Q: What does hybrid DFT (HSE06) give for RuVHf4N4 in Cm, No. 8?
A: The unit-cell volume (Z = 2) is 247.5 Å³.

Task: estimate the DFT (r2SCAN) result for Tc3ThB2 in P6/mmm, No. 191.
Answer: unit-cell volume (Z = 1) 84.72 Å³

Task: estimate the r2SCAN+rVV10 result for Pt2PdBa6 in P-3m1, No. 164.
Answer: unit-cell volume (9 atoms) 400.4 Å³

Task: estimate the MACE-MPA-0 (machine-learned potential) result for GaInLiNaS4 in C2, No. 5.
Answer: unit-cell volume 1159 Å³, number of formula units Z 6 and volume per atom 24.15 Å³

Q: What does DFT (r2SCAN) give for CoTiSi in P21/m, No. 11?
A: The unit-cell volume is 231.7 Å³, the number of formula units Z is 6 and the volume per atom is 12.87 Å³.

Q: What does SevenNet-l3i5 (machine-learned potential) give for CrF3 in R-3c, No. 167?
A: The unit-cell volume (hexagonal axes, 24 atoms) is 304.5 Å³.

Q: What does r2SCAN+rVV10 give for PdKTe in P4/nmm, No. 129?
A: The unit-cell volume is 165.7 Å³ and the number of formula units Z is 2.

Q: What does r2SCAN+rVV10 give for Si2CN4 in Aea2?
A: The unit-cell volume is 366.4 Å³, the number of atoms in the cell is 28 and the volume per atom is 13.08 Å³.

Q: What does PET-MAD-S 1.6 (machine-learned potential) give for In6SbAs2P3 in P31m, No. 157?
A: The unit-cell volume (12 atoms) is 336.2 Å³ and the volume per atom is 28.02 Å³.

Task: estimate the r2SCAN+rVV10 result for TiLiNaCl6 in R-3, No. 148.
Answer: unit-cell volume (hexagonal axes) 1202 Å³ and number of atoms in the cell 54

Task: estimate the DFT (r2SCAN) result for Cd2Na in Fd-3m, No. 227.
Answer: unit-cell volume 588.2 Å³, number of atoms in the cell 24 and volume per atom 24.51 Å³

Task: estimate the DFT (r2SCAN) result for Bi4Sc7Zr in I-42m, No. 121.
Answer: unit-cell volume 587.3 Å³ and number of atoms in the cell 24